{"compound": "tetragonal barium aluminate", "space_group": "No. 82", "method": "r2SCAN", "crystallographic density Dx [g/cc]": 3.79, "E_hull (compound itself excluded from the hull) [meV/atom]": 55, "E_coh [eV/atom]": 6.21, "measured": "BaAl2O4 (P63): density = 3.99 g/cm³"}
{"compound": "tetragonal BaCu₂Se₂", "space_group": "No. 139", "method": "PBE", "crystallographic density Dx [g/cc]": 6.42, "E_hull (compound itself excluded from the hull) [meV/atom]": 37, "E_coh [eV/atom]": 3.70}
{"compound": "hexagonal AgIr", "space_group": "No. 187", "method": "PBEsol", "crystallographic density Dx [g/cc]": 16.37, "average nearest-neighbor distance ⟨dNN⟩ [Å]": 2.718, "cell parameter a [Å]": 2.718, "length of lattice vector c [Å]": 4.759, "average distance from the Ag site to its 12 nearest neighbors [Å]": 2.784}
{"compound": "orthorhombic Nb₃O₆Y", "space_group": "No. 71", "method": "r2SCAN", "crystallographic density Dx [g/cc]": 6.26, "E_hull (compound itself excluded from the hull) [meV/atom]": 87, "E_coh [eV/atom]": 6.95}
{"compound": "tetragonal Ga₄Sr", "space_group": "No. 139", "method": "r2SCAN", "crystallographic density Dx [g/cc]": 5.82, "E_hull (compound itself excluded from the hull) [meV/atom]": -52, "E_coh [eV/atom]": 3.11, "density of states at the Fermi energy [per eV per atom]": 0.18}
{"compound": "C54 titanium digermanide", "space_group": "No. 70", "method": "r2SCAN", "crystallographic density Dx [g/cc]": 6.75, "E_hull (compound itself excluded from the hull) [meV/atom]": 49, "E_coh [eV/atom]": 4.54, "density of states at the Fermi energy [per eV per atom]": 0.33, "measured": "density = 6.69 g/cm³ (TiSi2 type, X-ray)"}
{"compound": "tetragonal Li₂Mn₃Te₄", "space_group": "No. 121", "method": "r²SCAN+rVV10", "crystallographic density Dx [g/cc]": 4.46, "E_hull (compound itself excluded from the hull) [meV/atom]": 15, "E_coh [eV/atom]": 3.38}
{"compound": "tetragonal CdO₂Zn", "space_group": "No. 123", "method": "PBEsol", "crystallographic density Dx [g/cc]": 7.505, "average nearest-neighbor distance ⟨dNN⟩ [Å]": 2.260, "mean bond length at the Cd site for 6-fold coordination [Å]": 2.264, "mean bond length at the Zn site for 6-fold coordination [Å]": 2.264}
{"compound": "tetragonal F₉NpPa", "space_group": "No. 89", "method": "r2SCAN", "crystallographic density Dx [g/cc]": 7.93, "E_hull (compound itself excluded from the hull) [meV/atom]": 31, "E_coh [eV/atom]": 5.65}
{"compound": "rhombohedral AcSe₂Y", "space_group": "No. 160", "method": "r2SCAN", "crystallographic density Dx [g/cc]": 7.01, "E_hull (compound itself excluded from the hull) [meV/atom]": 36, "E_coh [eV/atom]": 5.21, "density of states at the Fermi energy [per eV per atom]": 0.28}
{"compound": "FeCrF6", "space_group": "R-3", "method": "r2SCAN", "crystallographic density Dx [g/cc]": 3.83, "E_hull (compound itself excluded from the hull) [meV/atom]": 2, "E_coh [eV/atom]": 4.54}
{"compound": "orthorhombic LuSSe₂", "space_group": "No. 63", "method": "r2SCAN", "crystallographic density Dx [g/cc]": 6.98, "E_hull (compound itself excluded from the hull) [meV/atom]": 48, "E_coh [eV/atom]": 4.43, "density of states at the Fermi energy [per eV per atom]": 0.14}
{"compound": "BiCrO3", "space_group": "I-42d", "method": "r²SCAN+U", "crystallographic density Dx [g/cc]": 8.13, "E_hull (compound itself excluded from the hull) [meV/atom]": 184, "density of states at the Fermi energy [per eV per atom]": 0.47, "measured": "BiCrO3 (perovskite, C2/c): density = 8.715 g/cm³ (from unit-cell volume)"}
{"compound": "tetragonal Mg₂Pt₃V", "space_group": "No. 123", "method": "r2SCAN", "crystallographic density Dx [g/cc]": 12.50, "E_coh [eV/atom]": 4.98, "density of states at the Fermi energy [per eV per atom]": 0.35}
{"compound": "CuIn5Se8", "space_group": "P-42m", "method": "r²SCAN+rVV10", "crystallographic density Dx [g/cc]": 5.48, "E_hull (compound itself excluded from the hull) [meV/atom]": 1, "E_coh [eV/atom]": 3.42}
{"compound": "CoMnF4", "space_group": "I41md", "method": "r²SCAN+U", "crystallographic density Dx [g/cc]": 4.22, "E_hull (compound itself excluded from the hull) [meV/atom]": 4}
{"compound": "hexagonal Co₃Nb", "space_group": "No. 194", "method": "r2SCAN", "crystallographic density Dx [g/cc]": 9.28, "E_coh [eV/atom]": 5.18, "density of states at the Fermi energy [per eV per atom]": 0.63}
{"compound": "orthorhombic CuKO₂Pd", "space_group": "No. 74", "method": "r2SCAN", "crystallographic density Dx [g/cc]": 4.77, "E_hull (compound itself excluded from the hull) [meV/atom]": 27}
{"compound": "monoclinic B₅Mg₄Ru₃", "space_group": "No. 5", "method": "r2SCAN", "crystallographic density Dx [g/cc]": 5.14, "E_coh [eV/atom]": 4.74, "density of states at the Fermi energy [per eV per atom]": 0.279}
{"compound": "tetragonal Au₂PbU", "space_group": "No. 139", "method": "r2SCAN", "crystallographic density Dx [g/cc]": 15.00, "E_hull (compound itself excluded from the hull) [meV/atom]": -3, "E_coh [eV/atom]": 4.15, "density of states at the Fermi energy [per eV per atom]": 0.42}
{"compound": "hexagonal AsCrTi", "space_group": "No. 189", "method": "r²SCAN+rVV10", "crystallographic density Dx [g/cc]": 6.56, "E_coh [eV/atom]": 4.55, "density of states at the Fermi energy [per eV per atom]": 0.614}
{"compound": "monoclinic CrLi₂Rb₃Te₄", "space_group": "No. 11", "method": "r2SCAN", "crystallographic density Dx [g/cc]": 4.16, "E_hull (compound itself excluded from the hull) [meV/atom]": 118, "E_coh [eV/atom]": 2.75}
{"compound": "chalcopyrite lithium indium telluride", "method": "r²SCAN+rVV10", "crystallographic density Dx [g/cc]": 4.79, "E_hull (compound itself excluded from the hull) [meV/atom]": -31, "E_coh [eV/atom]": 3.07, "measured": "density = 4.87 g/cm³ (tetragonal)"}
{"compound": "trigonal HfPS₂", "space_group": "No. 164", "method": "r²SCAN+rVV10", "crystallographic density Dx [g/cc]": 5.15, "E_hull (compound itself excluded from the hull) [meV/atom]": 61, "E_coh [eV/atom]": 5.39}